## LiScTiO4 (space group Pmc21)
r²SCAN results
total magnetization: 0.00 μB per formula unit

## Sc7Au8PdS16 (space group C2/m)
r2SCANh results
net moment m per formula unit: 0.00 Bohr magnetons

## Fe13Ge3 (space group Pm-3m)
r²SCAN results
total spin moment: 33.43 μB per formula unit

## Ni9Fe7 (space group I4/mmm)
r²SCAN results
remark: not the ground state; doubtful
magnetic moment: 7.02 μB/formula unit

## FeSc3O (space group Pm-3m)
r²SCAN results
remark: another spin order may be lower
total magnetic moment: 1.13 μB/formula unit

## LiMnAs (space group P4/nmm)
PBE results
total magnetic moment per formula unit: 0.00 μB

## RuPS (space group P21/c)
PBE results
magnetic moment per formula unit: 0.00 μB

## Hg3Zn2Se4S (space group Imm2)
r2SCAN+rVV10 results
magnetic moment: 0.00 μB per formula unit

## InPd3As3 (space group P63/mmc)
r2SCAN+rVV10 results
total spin moment per formula unit: 0.00 μB

## RhHgF6 (space group R-3)
r²SCAN results
remark: the magnetic order is undecided
net magnetic moment: 0.00 μB per formula unit

## Sc6Fe2Rh (space group Immm)
r²SCAN results
total magnetic moment: 0.00 μB/formula unit

## U2N2Te (space group P-3m1)
PBEsol results
remark: doubtful; other calculations of this phase find no net moment
magnetic moment per formula unit: 3.81 μB